Compound & Symmetry & Functional & Remark & Magnetic moment per formula unit [μB] \\
\hline
LaPdHg & No. 189 & r2SCAN & - & 0.00 \\
La2ThO4Se & P4/mmm & r2SCAN & - & 0.00 \\
CoNiCu$_{6}$ & No. 123 & PBEsol & another spin order may be lower & 1.44 \\
Sc2Ni9Ga & P4/mmm & LDA & another spin order may be lower & 1.15 \\
Be$_{2}$(BO$_{3}$)Br & No. 146 & r2SCAN+rVV10 & - & 0.00 \\
RbFe$_{2}$(PO$_{4}$)$_{2}$ & No. 82 & r2SCAN & - & 0.00 \\
rock-salt PuP & - & optB88-vdW & - & 4.88 \\
RbLaMo2O8 & I-4 & r2SCAN & - & 0.00 \\